1. ordered InP₀.₆Sb₀.₄ [R3m, No. 160]: r2SCAN unit-cell volume (hexagonal axes) 880.7 Å³, number of atoms in the cell 30
2. NiCo₄Si₁₀ [Immm, No. 71]: LDA unit cell volume 367.7 Å³, number of atoms in the cell 30
3. monoclinic Cu2GeS3 [Cc]: PBEsol unit cell volume (24 atoms) 434.2 Å³
4. CuCsF₃ [I4/mcm, No. 140]: PBEsol volume of the unit cell 325.4 Å³, number of formula units Z 4, volume per atom 16.27 Å³
5. Li₂NaRbO₂ [Pmn2₁, No. 31]: PET-MAD-S 1.6 (machine-learned potential) cell volume V 186.6 Å³, number of atoms in the cell 12
6. AuN₂Te [P1̄, No. 2]: rVV10 conventional cell volume 210.5 Å³, number of formula units Z 2
7. InIrVLi [F4̄3m, No. 216]: r2SCAN unit cell volume 236.8 Å³, number of formula units Z 4
8. IrYO₄ [P2₁/c, No. 14]: r2SCAN cell volume V (Z = 4) 302.2 Å³
9. 1T-PtS₂: GFN1-xTB (tight binding) (remark: doubtful: it relaxed to a cell whose proportions differ from the given one's by over 8%) unit-cell volume 48.33 Å³, number of atoms in the cell 3
10. NiPdBa₂Sb₂ [P6̄m2, No. 187]: HISS unit cell volume 175.1 Å³, number of formula units Z 1, volume per atom 29.19 Å³
11. AgLaBaTe₂Se [Cmcm, No. 63]: r2SCAN+rVV10 cell volume (Z = 4) 765.1 Å³
12. MgAg6Al [P4/mmm]: PBEsol cell volume (Z = 1) 132.5 Å³, volume per atom 16.56 Å³
13. beta-Sn₃N₄: PET-OMat-S (machine-learned potential) cell volume (Z = 2) 239.9 Å³, volume per atom 17.14 Å³
14. WO2 [Fm-3m]: HSE06 unit cell volume (Z = 4) 116.3 Å³
15. Cs2Rb2KCuSb2 [R-3m]: HSE06 cell volume V (hexagonal axes) 1003 Å³, number of atoms in the cell 24
16. Rh₂MgSe₄ [Fd3̄m, No. 227]: r2SCAN+rVV10 cell volume (56 atoms) 1185 Å³
17. TiO₂ [P3₂21, No. 154]: SevenNet-l3i5 (machine-learned potential) cell volume V (Z = 3) 181.9 Å³
18. Ru4NiAl5 [C2/m]: HSE06 unit cell volume 257.1 Å³, number of atoms in the cell 20
19. Ni₈CoMn₃ [Pmmm, No. 47]: PET-OMat-S (machine-learned potential) unit cell volume 134.8 Å³, number of formula units Z 1
20. Fe₅Li₃Na₂O₁₀ [P2₁/m, No. 11]: r2SCAN+U+rVV10 unit cell volume (40 atoms) 384.4 Å³, volume per atom 9.610 Å³
21. MoTiC [P31m, No. 157]: PET-MAD-S 1.6 (machine-learned potential) cell volume (9 atoms) 113.8 Å³, volume per atom 12.65 Å³
22. AuCoF₆ [P1̄, No. 2]: r2SCAN+U unit cell volume (Z = 1) 109.8 Å³, volume per atom 13.73 Å³
23. Pd₁₈Cr₂MgLi₃ [I4mm, No. 107]: r2SCAN (remark: not the ground state) unit-cell volume (Z = 2) 700.7 Å³, volume per atom 14.60 Å³
24. V₂TiWO₈ [Cm, No. 8]: r2SCAN volume of the unit cell 292.3 Å³, number of formula units Z 2, volume per atom 12.18 Å³